crystal  space group  case  theory  result
BaMg5Si3  Cmcm  at 300 K  r²SCAN  frequency below which heat is carried in 100 nm grains (50%) 80 cm-1; frequency below which heat is carried in 100 nm grains (90%) 243 cm-1
C₂H₃CuN₄  #14  electrons in the conduction band  r²SCAN with spin–orbit coupling  highest power factor over relaxation time (300 K) 10 ×10¹⁰ W/(m K² s); highest power factor over relaxation time (600 K) 18 ×10¹⁰ W/(m K² s); highest power factor over relaxation time (900 K) 24 ×10¹⁰ W/(m K² s)
Hf₄ON  #14  -  r²SCAN  permittivity at 633 nm (ε1) 2.1; permittivity at 633 nm (ε2) 13
ScZrCu₆  #25  -  r²SCAN  colour CIELAB (L*) 76; colour CIELAB (a*) 3; colour CIELAB (b*) 1; colour CIELAB (C*) 3